Computed values

[TM] C14H14N4O6 (No. 2), P = 4.5 GPa: calculated Eg (direct) = 2.085 eV